At the MS-B86bl level, Sn2Cu4SeSTe4 [Cm] (remark: doubtful: it includes the strain energy of another functional's geometry) shows an E_f of -0.14 eV/atom.

At the r²SCAN+rVV10 with HSE06 band edges level, a Si antisite on the Se site (SiSe) in silicon diselenide (SiSe2) [P21/c] (site 4e at 0.16 0.03 0.2, in the growth that favours it most) shows a formation energy at the VBM for charge state +2 of 1.60 eV, a formation energy at the VBM for charge state +1 of 1.56 eV, a formation energy at the VBM for charge state 0 of 2.08 eV, a formation energy at the VBM for charge state -1 of 4.14 eV and a formation energy at the VBM for charge state -2 of 6.78 eV.

According to HSE06+SOC, hole-type charge carriers in ScYN2 [R-3m] has a largest ratio of power factor to scattering time at 300 K of 9.9 ×10¹⁰ W/(m K² s), a largest ratio of power factor to scattering time at 600 K of 29 ×10¹⁰ W/(m K² s) and a largest ratio of power factor to scattering time at 900 K of 56 ×10¹⁰ W/(m K² s).

According to r²SCAN+rVV10, C30H24Mo4N6Ni2O14 [P-1] has a H–C nearest-neighbor distance of 1.08 Å, a N–C nearest-neighbor distance of 1.34 Å, a dNN(C–C) of 1.38 Å, a Mo–O nearest-neighbor distance of 1.72 Å and a Ni–O nearest-neighbor distance of 1.98 Å.

At the r²SCAN+rVV10 level, KAgZrS3 [Cmc21] (no spin) shows a mean atomic volume of 22.8 Å3/atom.

According to r²SCAN+rVV10, AlAgBa2S4 [P21/c] has an Ag root mean square displacement (1D RMSD) at 0 K of 0.050 Å, a Ba root mean square displacement (1D RMSD) at 0 K of 0.042 Å, an Al root mean square displacement (1D RMSD) at 0 K of 0.051 Å and a S root mean square displacement (1D RMSD) at 0 K of 0.057 Å.

At the DFT-r2SCAN level, CaTa2O11P2 [C2/c] shows an incompressibility of 98 GPa.

At the DFT-r2SCAN level, BeZnGa2As2Te2 [P2221] shows a volumetric mass density of 5.31 g/cm^3, an energy relative to the most stable decomposition products of 40 meV/atom and an energy of cohesion of 3.09 eV/atom.